- KLi2AsBr6 (#148): r²SCAN+rVV10 nearest neighbours (As–Br) 2.65 Å, nearest neighbours (Li–Br) 2.67 Å, nearest neighbours (K–Br) 3.25 Å
- Fm-3m MgS(100) on P42/mnm SnO2(100): r²SCAN+rVV10 with HSE06 band edges valence offset (film less substrate) 2.74 eV, conduction offset (film less substrate) 3.72 eV